First-principles data

compound & space group & method & result \\
\hline
Pb2SrS3 & P-3m1 & DFT-PBEsol & shear modulus (VRH average) 32.09 GPa; E_VRH 81.29 GPa; elastic stiffness coefficient c11 97.67 GPa; elastic stiffness coefficient c12 30.76 GPa; elastic stiffness coefficient c13 44.75 GPa \\
C24H32N10NiO10 & P-1 & r²SCAN+rVV10 & DOS effective mass md* of the conduction band 9.0 mₑ; conduction band effective density of states Nc at 300 K 6.7e+20 cm⁻³; energy difference from the first conduction band to the next with the same spin 0.04 eV; energy separation to the opposite-spin conduction band minimum 0.00 eV; hole effective mass 16 mₑ; mdh* 6.2 mₑ \\
Ba4Zn & Pm-3m & DFT (r2SCAN) & unscreened plasma frequency 2.24 eV; square root of the mean-square Fermi velocity 3.26 ×10⁵ m/s; ρλ 33.4 ×10⁻¹⁶ Ω m²; spin polarisation of the current -30 % \\
CaY2O4 & Cmcm & DFT (r2SCAN) & average electron effective mass 0.81 mₑ \\